Computed values

Formula & Space group & Functional & Unscreened free-electron (Drude) plasma energy [eV] & Minimum unscreened plasma energy over polarizations [eV] & Lowest plasmon energy [eV] & Solar absorptance of an opaque sample [%] & Light transmittance τ$_{v}$ of a 10 nm layer [%] & Hyperbolic window width [eV] \\
\hline
SiSnY$_{2}$ & P2$_{1}$/m, #11 & r²SCAN & 3.49 & 1.64 & 14.26 & 52 & 30 & 0.26 \\